With r²SCAN+rVV10 shifted to the HSE06 gap, we obtain for orthorhombic NbBr₂F₂ (space group Immm) a lowest photon energy with direct absorption coefficient α_dir ≥ 1 μm⁻¹ of 3.46 eV, a calculated absorption onset relative to the band gap of 0.60 eV, a lowest photon energy with direct absorption coefficient α_dir ≥ 10 μm⁻¹ of 3.64 eV, an absorption coefficient at 589 nm from direct transitions of 0.00 per μm and a theoretical maximum power conversion efficiency of a 0.5 μm thick solar cell from direct absorption of 2.0 %. Calculations on olivine-type Ca₂SiS₄ with r²SCAN shifted to the HSE06 gap yield a lowest photon energy with direct absorption coefficient α_dir ≥ 1 μm⁻¹ of 4.67 eV, a calculated absorption onset relative to the band gap of 0.42 eV, a lowest photon energy with direct absorption coefficient α_dir ≥ 10 μm⁻¹ of 5.09 eV, an absorption coefficient at 589 nm from direct transitions of 0.00 per μm and a theoretical maximum power conversion efficiency of a 0.5 μm thick solar cell from direct absorption of 0.0 %. With r²SCAN+U shifted to the HSE06 gap, we obtain for tetragonal CrOF₃ (space group P4₁) a lowest photon energy with direct absorption coefficient α_dir ≥ 1 μm⁻¹ of 4.05 eV, a calculated absorption onset relative to the band gap of 0.11 eV, a lowest photon energy with direct absorption coefficient α_dir ≥ 10 μm⁻¹ of 4.14 eV, an absorption coefficient at 589 nm from direct transitions of 0.00 per μm and a theoretical maximum power conversion efficiency of a 0.5 μm thick solar cell from direct absorption of 0.0 %. With r²SCAN+U shifted to the HSE06 gap, we obtain for FeMoO4F (space group C2/c) a lowest photon energy with direct absorption coefficient α_dir ≥ 1 μm⁻¹ of 4.00 eV, a calculated absorption onset relative to the band gap of 0.12 eV, a lowest photon energy with direct absorption coefficient α_dir ≥ 10 μm⁻¹ of 4.25 eV, an absorption coefficient at 589 nm from direct transitions of 0.00 per μm and a theoretical maximum power conversion efficiency of a 0.5 μm thick solar cell from direct absorption of 0.0 %. With r²SCAN+rVV10 shifted to the HSE06 gap, we obtain for tetragonal lithium mercury bromide Li₂HgBr₄ (space group I4̄) a lowest photon energy with direct absorption coefficient α_dir ≥ 1 μm⁻¹ of 3.62 eV, a calculated absorption onset relative to the band gap of 0.02 eV, a lowest photon energy with direct absorption coefficient α_dir ≥ 10 μm⁻¹ of 4.11 eV, an absorption coefficient at 589 nm from direct transitions of 0.00 per μm and a theoretical maximum power conversion efficiency of a 0.5 μm thick solar cell from direct absorption of 0.8 %. With r²SCAN shifted to the HSE06 gap, we obtain for monoclinic CuLaSrSbO₆ (space group Pc) a lowest photon energy with direct absorption coefficient α_dir ≥ 1 μm⁻¹ of 3.83 eV, a calculated absorption onset relative to the band gap of 0.13 eV, a lowest photon energy with direct absorption coefficient α_dir ≥ 10 μm⁻¹ of 4.24 eV, an absorption coefficient at 589 nm from direct transitions of 0.00 per μm and a theoretical maximum power conversion efficiency of a 0.5 μm thick solar cell from direct absorption of 0.2 %. Calculations on orthorhombic francium thallium fluoride FrTl₂F₇ (space group Cmmm) with r²SCAN shifted to the HSE06 gap + spin-orbit coupling yield a lowest photon energy with direct absorption coefficient α_dir ≥ 1 μm⁻¹ of 4.04 eV, a calculated absorption onset relative to the band gap of 0.51 eV, a lowest photon energy with direct absorption coefficient α_dir ≥ 10 μm⁻¹ of 5.04 eV, an absorption coefficient at 589 nm from direct transitions of 0.00 per μm and a theoretical maximum power conversion efficiency of a 0.5 μm thick solar cell from direct absorption of 0.0 %. With r²SCAN shifted to the HSE06 gap, we obtain for hexagonal SiO₂ (space group P6₃22) a lowest photon energy with direct absorption coefficient α_dir ≥ 1 μm⁻¹ of 9.16 eV, a calculated absorption onset relative to the band gap of 1.85 eV, a lowest photon energy with direct absorption coefficient α_dir ≥ 10 μm⁻¹ of 9.55 eV, an absorption coefficient at 589 nm from direct transitions of 0.00 per μm and a theoretical maximum power conversion efficiency of a 0.5 μm thick solar cell from direct absorption of 0.0 %. With r²SCAN shifted to the HSE06 gap, we obtain for TaVO5 (space group Pnma) a lowest photon energy with direct absorption coefficient α_dir ≥ 1 μm⁻¹ of 3.98 eV, a calculated absorption onset relative to the band gap of 0.43 eV, a lowest photon energy with direct absorption coefficient α_dir ≥ 10 μm⁻¹ of 4.32 eV, an absorption coefficient at 589 nm from direct transitions of 0.00 per μm and a theoretical maximum power conversion efficiency of a 0.5 μm thick solar cell from direct absorption of 0.2 %. With r²SCAN+rVV10 shifted to the HSE06 gap, we obtain for hexagonal GdLaH₂Cl₄ (space group P6̄m2) a lowest photon energy with direct absorption coefficient α_dir ≥ 1 μm⁻¹ of 5.32 eV, a calculated absorption onset relative to the band gap of 0.02 eV, a lowest photon energy with direct absorption coefficient α_dir ≥ 10 μm⁻¹ of 5.76 eV, an absorption coefficient at 589 nm from direct transitions of 0.00 per μm and a theoretical maximum power conversion efficiency of a 0.5 μm thick solar cell from direct absorption of 0.0 %. Calculations on triclinic C₉H₉Br₃ (space group P1̄) with r²SCAN+rVV10 shifted to the HSE06 gap yield a lowest photon energy with direct absorption coefficient α_dir ≥ 1 μm⁻¹ of 4.82 eV, a calculated absorption onset relative to the band gap of 0.57 eV, a lowest photon energy with direct absorption coefficient α_dir ≥ 10 μm⁻¹ of 5.03 eV, an absorption coefficient at 589 nm from direct transitions of 0.00 per μm and a theoretical maximum power conversion efficiency of a 0.5 μm thick solar cell from direct absorption of 0.0 %. Calculations on orthorhombic calcium magnesium oxide CaMgO₂ (space group Pnma) with r²SCAN shifted to the HSE06 gap yield a lowest photon energy with direct absorption coefficient α_dir ≥ 1 μm⁻¹ of 5.60 eV, a calculated absorption onset relative to the band gap of 0.63 eV, a lowest photon energy with direct absorption coefficient α_dir ≥ 10 μm⁻¹ of 6.31 eV, an absorption coefficient at 589 nm from direct transitions of 0.00 per μm and a theoretical maximum power conversion efficiency of a 0.5 μm thick solar cell from direct absorption of 0.0 %. With r²SCAN+rVV10 shifted to the HSE06 gap, we obtain for rhombohedral sodium lithium holmium chloride Na₂LiHoCl₆ (space group R3) (remark: 4f levels left out) a lowest photon energy with direct absorption coefficient α_dir ≥ 1 μm⁻¹ of 6.96 eV, a calculated absorption onset relative to the band gap of 0.15 eV, a lowest photon energy with direct absorption coefficient α_dir ≥ 10 μm⁻¹ of 7.02 eV, an absorption coefficient at 589 nm from direct transitions of 0.00 per μm and a theoretical maximum power conversion efficiency of a 0.5 μm thick solar cell from direct absorption of 0.0 %. Calculations on trigonal calcium indium neptunium chloride CaInNpCl₆ (space group P3̄1c) with r²SCAN+rVV10 shifted to the HSE06 gap yield a lowest photon energy with direct absorption coefficient α_dir ≥ 1 μm⁻¹ of 4.84 eV, a calculated absorption onset relative to the band gap of 1.01 eV, a lowest photon energy with direct absorption coefficient α_dir ≥ 10 μm⁻¹ of 4.97 eV, an absorption coefficient at 589 nm from direct transitions of 0.00 per μm and a theoretical maximum power conversion efficiency of a 0.5 μm thick solar cell from direct absorption of 0.1 %. Calculations on monoclinic DySbI₆ (space group C2) with r²SCAN+rVV10 shifted to the HSE06 gap (remark: 4f levels left out) yield a lowest photon energy with direct absorption coefficient α_dir ≥ 1 μm⁻¹ of 3.12 eV, a calculated absorption onset relative to the band gap of 0.10 eV, a lowest photon energy with direct absorption coefficient α_dir ≥ 10 μm⁻¹ of 3.23 eV, an absorption coefficient at 589 nm from direct transitions of 0.00 per μm and a theoretical maximum power conversion efficiency of a 0.5 μm thick solar cell from direct absorption of 3.1 %. With r²SCAN shifted to the HSE06 gap, we obtain for orthorhombic lithium palladium gallium oxide LiPdGaO₄ (space group Imma) a lowest photon energy with direct absorption coefficient α_dir ≥ 1 μm⁻¹ of 3.67 eV, a calculated absorption onset relative to the band gap of 0.85 eV, a lowest photon energy with direct absorption coefficient α_dir ≥ 10 μm⁻¹ of 3.95 eV, an absorption coefficient at 589 nm from direct transitions of 0.00 per μm and a theoretical maximum power conversion efficiency of a 0.5 μm thick solar cell from direct absorption of 0.5 %.